First-principles data

Calculations on ScAlN2 (space group R-3m) (-1.6% biaxial strain in the (0001) plane) with AM05 yield a computed smallest direct gap of 2.443 eV.
With hybrid DFT (HSE06), we obtain for SeBr4 (space group I4/mmm) a computed band gap of 0.00 eV.
With DFT (r2SCAN), we obtain for BaLaO(BO₃) (space group P-6m2) a density of 5.27 g/cm³, an energy above competing phases of -2 meV/atom and a cohesive energy of 6.63 eV/atom.
Measurements on CoO (halite, Fm-3m) find a density of 6.45 g/cm³ (calculated from molar volume). With r²SCAN+U+rVV10, we obtain for zinc blende CoO (space group F-43m) a density of 5.30 g/cm³ and an energy above competing phases of 28 meV/atom.
With DFT (r2SCAN), we obtain for CeMnSbO (space group P4/nmm) a density of 6.56 g/cm³, an energy above competing phases of -72 meV/atom and a cohesive energy of 5.11 eV/atom.
With DFT (PBEsol), we obtain for HfVO₄ (space group Pc) a density of 7.829 g/cm³, a mean distance to the nearest neighbour of 1.896 Å, a lattice constant a of 4.884 Å, a lattice constant b of 4.852 Å, a lattice constant c of 5.287 Å and a β of the conventional cell of 96.49 °.
Calculations on Cs₂Te₃ (space group Cmc2₁) with hybrid DFT (HSE06) yield a computed band gap of 1.17 eV.
Calculations on CuAlSi2As4 (space group Pc) with hybrid DFT (HSE06) yield an energy of formation of -0.24 eV per atom.
With r²SCAN+rVV10, we obtain for Cs₂MnCl₆ (space group Fm-3m) a largest atomic moment of 2.91 μB, a magnetisation of 0.00 T and a lead of parallel spins over the best other order of -2 meV per magnetic atom.
When MgS (Fm-3m) is measured, the linear thermal expansion coefficient is 14.6 10⁻⁶/K (cubic). With PBEsol, fully quasi-harmonic, we obtain for B1 MgS a mean linear thermal expansion at 300 K in the full quasi-harmonic approximation by PBEsol of 17.2 10⁻⁶/K.
With r²SCAN+rVV10, at 0 K, by one route, we obtain for K2TiO2F2 (space group Fmm2) a spontaneous polarisation of 25.0 μC/cm².
With DFT (r2SCAN), we obtain for CoV₂S₄ (space group Fd-3m) a largest atomic moment of 2.23 μB, a magnetisation of 0.10 T and a size of the spin polarisation at Fermi level of 100 %.